Q: What does r2SCAN+rVV10 give for ordered Ba<sub>0.8</sub>Ca<sub>0.2</sub>Se [R-3m] (at 300 K)?
A: The lattice contribution to the thermal conductivity is 3.8 W/(m·K), the isotopically pure lattice thermal conductivity is 3.8 W/(m·K), the lattice thermal conductivity at a crystallite size of 100 nm is 2.8 W/(m·K), the lattice component of thermal diffusivity is 3.2 mm²/s, the isochoric heat capacity Cv is 1.19 MJ/(m³ K) and the heat-capacity-weighted anharmonic linewidth (% of frequency) is 1.2.

Q: What does r2SCAN meta-GGA give for La3Pt4Zn4 [Immm]?
A: The orientation-averaged linear CTE (1000 K) is 13.4 ppm/°C.